DFT results

With hybrid DFT (HSE06), we obtain for SrTiF$_{6}$ (I4/m) a calculated band gap of 7.17 eV.
With HISS, we obtain for V$_{3}$W$_{2}$Al (P4/mmm) a calculated band gap of 0.00 eV.
Calculations on HfRh$_{4}$Si$_{2}$ (Pnma) with DFT (r2SCAN) yield a calculated band gap of 0.00 eV.
Calculations on Hf$_{2}$PbAs$_{3}$ (P$\bar{4}$m2) with hybrid DFT (HSE06) yield a calculated band gap of 0.00 eV.